Computed values

r2SCAN run on TaNb12Bi3 [Pmmm] finished: bismuth 6p occupation number per atom = 3.3, mean energy of the filled bismuth 6p states measured from the Fermi level = -4.18 eV
r²SCAN+rVV10 run on Cd4TeSeS2 [I-42m] finished: selenium 4p occupation number per atom = 5.2, Se 4p-band center vs. VBM (occupied states) = -2.07 eV, sulfur 3p occupation number per atom = 5.2, S 3p-band center vs. VBM (occupied states) = -2.38 eV
r²SCAN+rVV10 run on As6ScSr3Zr2 [C2/m] finished: scandium 3d occupation number per atom = 1.7, zirconium 4d occupation number per atom = 2.7, arsenic 4s occupation number per atom = 1.7, mean energy of the filled arsenic 4s states measured from the Fermi level = -9.88 eV, arsenic 4p occupation number per atom = 4.2, mean energy of the filled arsenic 4p states measured from the Fermi level = -1.80 eV
r2SCAN run on BGaPt6Sr2 [R-3m] finished: platinum 5d occupation number per atom = 9.1, mean energy of the filled platinum 5d states measured from the Fermi level = -3.01 eV, gallium 4s occupation number per atom = 1.3, mean energy of the filled gallium 4s states measured from the Fermi level = -7.13 eV, gallium 4p occupation number per atom = 2.4, mean energy of the filled gallium 4p states measured from the Fermi level = -3.34 eV
r²SCAN+rVV10 run on As2BiY4 [Cmcm] finished: yttrium 4d occupation number per atom = 2.0, bismuth 6s occupation number per atom = 1.6, mean energy of the filled bismuth 6s states measured from the Fermi level = -11.24 eV, bismuth 6p occupation number per atom = 3.9, mean energy of the filled bismuth 6p states measured from the Fermi level = -2.78 eV, arsenic 4s occupation number per atom = 1.5
r²SCAN+rVV10 run on C6H4BrNO2 [P2_1/c] finished: nitrogen 2p occupation number per atom = 3.6, N 2p-band center vs. VBM (occupied states) = -4.16 eV, bromine 4p occupation number per atom = 5.0, Br 4p-band center vs. VBM (occupied states) = -1.80 eV
r²SCAN+U run on F6LaMo [C2/m] finished: lanthanum 5d occupation number per atom = 0.8, La 5d-band center vs. VBM (occupied states) = -5.11 eV, lanthanum 4f occupation number per atom = 0.2, La 4f-band center vs. VBM (occupied states) = -4.23 eV, molybdenum 4d occupation number per atom = 3.8, Mo 4d-band center vs. VBM (occupied states) = -2.39 eV
r2SCAN run on CaGe2Pt2 [P4/nmm] finished: platinum 5d occupation number per atom = 9.0, mean energy of the filled platinum 5d states measured from the Fermi level = -3.96 eV, germanium 4s occupation number per atom = 1.5, mean energy of the filled germanium 4s states measured from the Fermi level = -9.24 eV, germanium 4p occupation number per atom = 3.0, mean energy of the filled germanium 4p states measured from the Fermi level = -3.94 eV